formula & symmetry & functional & c$_{V}$(298 K) [J g⁻¹ K⁻¹] \\
\hline
As1 Ca1 Mg1 Sb1 Sr1 & Cmc2$_{1}$ & r²SCAN+rVV10 & 0.340 \\
BiZnO2F & P4mm & r²SCAN+rVV10 & 0.322 \\
SrAl2C2 & P-3m1 & r²SCAN & 0.561 \\
K1 O2 Pr1 & R-3m & r²SCAN & 0.417 \\
Cs3B6H12Se4Br & P63mc & r²SCAN & 0.403 \\
Fe1 Mg3 O8 Si2 & Pmc2$_{1}$ & r²SCAN+U & 0.760 \\
Ca1 In2 P2 & P6$_{3}$/mmc & r²SCAN & 0.349 \\
F3 Na1 O8 Pr2 S2 & C2/c & r²SCAN & 0.515 \\
AgMg2InS4 & I-42m & r²SCAN & 0.450 \\
Na6MnSe4 & P63mc & r²SCAN+rVV10 & 0.516 \\
ordered Sc$_{2}$Se$_{0.5}$S$_{2.5}$ & C2/m & r²SCAN & 0.540 \\
Ag1 O7 Si2 Zr1 & C2 & r²SCAN & 0.515 \\